When intermetallic WMoAgAl$_{5}$ (No. 123) is calculated with LDA, the unit cell volume is 119.5 Å³ and the number of formula units Z is 1.
We ran r2SCAN+rVV10 on In$_{2}$SbSe$_{5}$ (No. 156) and found that its unit cell volume is 2157 Å³, its number of atoms in the cell is 80 and its volume per atom is 26.96 Å³.